CaSn2 (R-3m); r²SCAN; energy of formation -0.5 eV/atom